* orthorhombic ordered YGe₀.₇₅Si₀.₂₅ (space group Pmm2): r2SCAN number of electrons in occupied 4d states per Y atom 2.2, centre of gravity of the occupied Y 4d states with respect to the Fermi energy -2.14 eV, number of electrons in occupied 4s states per Ge atom 1.3, centre of gravity of the occupied Ge 4s states with respect to the Fermi energy -8.89 eV, number of electrons in occupied 4p states per Ge atom 2.9, centre of gravity of the occupied Ge 4p states with respect to the Fermi energy -2.87 eV
* WMoS₃Se, sheet, uniaxially strained in-plane by -1%, normal to a shortest lattice vector: PET-OMat-S (machine-learned potential) strain energy E_s 1.076 meV per atom, 2D uniaxial stress σ (positive in tension) -1.155 N/m
* tetragonal Pd₉CuSb₂ (space group P4/mmm): r2SCAN free-carrier plasma energy without interband screening 2.87 eV, smallest principal Drude plasma energy ħω_p 2.66 eV, LSPR quality factor −ε′/ε″ (λ = 633 nm) 0.33, solar absorptance of an opaque sample 34 %, T_lum (film thickness 10 nm) 18 %, spectral width of the hyperbolic regime 0.00 eV
* non-crystalline As₃₀Ge₃₀Te₂₈Se₁₂: r²SCAN with HSE06's shift (remark: a learned potential made the glass; this method failed a lab check: Tauc gap, between like materials) calculated Tauc gap 0.676 eV
* orthorhombic Y₆Ir₅ (space group Immm): r²SCAN+DMFT at 600 K with a fixed double counting, paramagnetic band gap of the paramagnetic state from DMFT 0.0 eV, mass renormalisation factor within DMFT 1.03, instantaneous local moment from dynamical mean-field theory 1.258 μB, long-time local moment from DMFT 0.04 μB
* tetragonal FeNiPt₂ (space group I4/mmm): r2SCAN interband contribution to ε_2 at 0.5 eV 54, interband contribution to ε_2 at 0.75 eV 33, interband contribution to ε_2 at 1 eV 22, interband contribution to ε_2 at 1.25 eV 28, interband contribution to ε_2 at 1.5 eV 31, interband contribution to ε_2 at 2 eV 36
* Mn3O4F2 (space group Cm): r²SCAN+U E above hull 42 meV per atom, density 4.72 g/cm³
* tetragonal ordered ZnS₀.₅Se₀.₅ (space group P-4m2), at a pressure of 1.5 GPa: Stillinger-Weber (force field) lowest Γ-point phonon frequency excluding acoustic modes (imaginary reported as negative) 72.79 cm⁻¹
* cubic SrCu₅ (space group F-43m), using the SrAu₅ cell parameters: mBEEF (remark: doubtful: the cell isn't fully relaxed) density of states within about 0.2 eV of the Fermi energy 0.463 states/eV per atom
* monoclinic CuAuF₆ (space group P2₁/c), temperature: 300 K: r2SCAN median mean free path of heat carriers 16 nm, median speed of heat-carrying phonons 2.4 km s⁻¹, median heat-carrier lifetime 6.4 ps
* KCr(SO4)2 (space group P-3): r²SCAN+U modulus of elasticity in shear 28.1 GPa, Young's modulus of elasticity 64.5 GPa, transverse contraction ratio 0.15, density 2.97 g/cm³, bulk modulus of elasticity 26.9 GPa, A_U 1.6
* rhombohedral Ti₈C₅ (space group R-3m): r2SCAN formation enthalpy -0.85 eV atom⁻¹
* hexagonal BaAl₄O₇ (space group P6₃/m): PBEsol m_e* 0.43 m₀
* monoclinic TiS₃ (space group P2₁/m): optB86b-vdW formation enthalpy -1.09 eV atom⁻¹
* tetragonal CaIn₂Sb (space group P4/mmm): r²SCAN+rVV10 In NQCC (absolute value) 147 MHz, frequency of the uppermost In NQR line 24.5 MHz, principal component of the electric field gradient at the antimony site 25.4 ×10²¹ V/m², electric field gradient asymmetry η at the antimony nucleus 0.00, Sb NQCC (absolute value) 334 MHz, frequency of the uppermost Sb NQR line 100 MHz
* (10-11) hexagonal Ta₄Fe₃ surface (space group P6/mmm): r2SCAN E_surf 3.00 J m⁻²